r2SCAN meta-GGA gives Ga₂InY₂ (space group P4/mbm) a B0 of 74 GPa.
r2SCAN meta-GGA gives Al₃CoNi₂Zr₃ (space group P6̄2m) a B0 of 149 GPa.
r2SCAN meta-GGA gives Al₃CuPr (space group I4mm) a B0 of 89 GPa.
r2SCAN meta-GGA predicts that BaTiP2 (space group R-3m) has a B0 of 74 GPa.
r2SCAN meta-GGA gives Ge₄MoV (space group C2/m) a B0 of 149 GPa.
r2SCAN meta-GGA predicts that FeMn₃Pt₄ (space group I4/mmm) (remark: not the ground state) has a B0 of 185 GPa.
r2SCAN meta-GGA predicts that Al₂₄O₄₀Zn₃ (space group Cm) has a B0 of 202 GPa.
r2SCAN meta-GGA predicts that Y3PS6 (space group Cmc21) has a B0 of 53 GPa.
r2SCAN+rVV10 predicts that AsSbSeTe₂ (space group C2/m) has a B0 of 27 GPa.
r2SCAN meta-GGA gives Cu20Zn3Be7O40 (space group P3m1) a B0 of 188 GPa.
r2SCAN meta-GGA predicts that BCuSSe (space group I2₁2₁2₁) has a B0 of 109 GPa.
r2SCAN meta-GGA gives Cd2SnSiP4 (space group I-4) a B0 of 73 GPa.